Computed values

LiAlTe2 [I-42d] / DFT-r2SCAN / electron-phonon coupling λ with 0.05 holes per atom in r2SCAN 0.469 / logarithmic mean energy of the phonons that couple with 0.05 holes per atom in r2SCAN 10.2 meV / superconducting temperature by anisotropic theory with 0.05 holes per atom in r2SCAN 0.8 K / superconducting temperature with 0.05 holes per atom in r2SCAN 0.8 K